With GGA-PBE, we obtain for the molybdenum zirconium nitride MoZrN2 (#187) a unit-cell volume (4 atoms) of 44.62 Å³.
Calculations on the yttrium gallium oxide Y3GaO6 (#36) with r²SCAN+rVV10 yield a unit cell volume of 526.8 Å³ and a number of atoms in the cell of 40.
Calculations on the cerium praseodymium terbium nitride Ce2PrTbN4 (#10) with r2SCAN meta-GGA yield a volume of the unit cell of 130.1 Å³ and a number of formula units Z of 1.
With MACE-MPA-0 (machine-learned potential), we obtain for Zn4Se3Te (#8) a unit cell volume of 403.5 Å³ and a number of formula units Z of 2.
With r2SCAN meta-GGA, we obtain for CaYS2 (P4/mmm) a unit-cell volume (4 atoms) of 87.26 Å³.
With PET-OMAD-S (machine-learned potential), we obtain for CaGa2Se2Te2 (#66) a unit cell volume (28 atoms) of 768.2 Å³.
Calculations on Te2O3F2 (#2) with HSE06+D3 yield a conventional cell volume of 210.2 Å³, a number of formula units Z of 2 and a volume per atom of 15.02 Å³.
With r2SCAN meta-GGA, we obtain for MgNbRhZn (F-43m) a unit cell volume of 244.2 Å³ and a number of atoms in the cell of 16.
With MACE-MPA-0 (machine-learned potential), we obtain for the hafnium copper telluride Hf6CuTe2 (#189) a cell volume V of 186.9 Å³ and a number of atoms in the cell of 9.
With r2SCAN meta-GGA, we obtain for Cd3BAsO3 (#194) a unit cell volume (Z = 2) of 242.1 Å³ and a volume per atom of 15.13 Å³.
Calculations on the cesium lithium titanium oxide CsLiTiO3 (#63) with r2SCAN meta-GGA yield a unit cell volume of 406.3 Å³, a number of atoms in the cell of 24 and a volume per atom of 16.93 Å³.
With revPBE, we obtain for the titanium oxide TiO2 (#180) a unit cell volume (9 atoms) of 184.5 Å³.
With PET-OMAD-S (machine-learned potential), we obtain for the magnesium silver tin telluride MgAg2SnTe4 (#121) a volume of the unit cell of 524.5 Å³ and a number of formula units Z of 2.
With r2SCAN meta-GGA, we obtain for SnGe2Si (#147) a volume of the conventional unit cell of 1994 Å³, a number of formula units Z of 20 and a volume per atom of 24.93 Å³.
With MACE-MPA-0 (machine-learned potential), we obtain for Cr5Pb (Cmmm) a unit cell volume (Z = 2) of 168.2 Å³.
Calculations on pyrite-type SiAs2 (#205) with DFT-LDA yield a volume of the unit cell (Z = 4) of 215.3 Å³.
With r2SCAN meta-GGA, we obtain for ZrGeSiO6 (#3) a cell volume V of 163.8 Å³ and a number of atoms in the cell of 9.
With GGA-PBEsol, we obtain for the platinum aluminum gallium germanide Pt2AlGaGe2 (#115) a conventional cell volume (6 atoms) of 104.7 Å³.
With PET-MAD-S 1.6 (machine-learned potential), we obtain for KHBrI (Pm) a unit cell volume of 152.0 Å³ and a number of formula units Z of 1.
Calculations on ε-InSe (P-6m2) with DFT-LDA yield a volume of the conventional unit cell of 223.2 Å³ and a number of atoms in the cell of 8.
With PBE+D3, we obtain for the cesium terbium cadmium selenide CsTbCdSe3 (#63) a conventional cell volume (24 atoms) of 744.0 Å³ and a volume per atom of 31.00 Å³.
With HSE06 hybrid DFT, we obtain for the rubidium zinc beryllium oxide Rb4ZnBeO4 (#23) a volume of the conventional unit cell of 362.0 Å³, a number of atoms in the cell of 20 and a volume per atom of 18.10 Å³.
Calculations on the copper gallium aluminum oxide CuGa2AlO5 (#187) with HSE06 hybrid DFT yield a volume of the conventional unit cell of 91.98 Å³, a number of atoms in the cell of 9 and a volume per atom of 10.22 Å³.
With HSE06+D3, we obtain for C18H15NO2 (#4) a unit cell volume (72 atoms) of 672.1 Å³.
Calculations on the sodium calcium copper bromide Na2CaCuBr5 (#36) with r²SCAN+rVV10 yield a unit-cell volume of 956.2 Å³ and a number of formula units Z of 4.
With rVV10, we obtain for C2H8ClNOGe (#2) a conventional cell volume of 303.9 Å³, a number of atoms in the cell of 28 and a volume per atom of 10.85 Å³.
Calculations on the lithium zinc telluride Li2Zn3Te4 (#215) with PET-OMAD-S (machine-learned potential) yield a volume of the conventional unit cell of 233.9 Å³ and a number of formula units Z of 1.
Calculations on Mg3Pd2AuGa3 intermetallic (#189) with AM05 yield a unit cell volume of 149.0 Å³ and a number of formula units Z of 1.
With MACE-MPA-0 (machine-learned potential), we obtain for Ba2NbPbO6 (P4/mmm) a unit-cell volume (Z = 1) of 161.8 Å³ and a volume per atom of 16.18 Å³.
Calculations on Ba2Ca3Mg intermetallic (#194) with r2SCAN meta-GGA yield a volume of the conventional unit cell of 573.8 Å³ and a number of atoms in the cell of 12.
Calculations on Rb2Cd2AsBi (#99) with PET-MAD-S 1.6 (machine-learned potential) yield a unit cell volume (6 atoms) of 196.4 Å³.
With SevenNet-0 (machine-learned potential), we obtain for the zirconium tantalum carbide ZrTaC2 (#123) a unit-cell volume of 48.27 Å³ and a number of formula units Z of 1.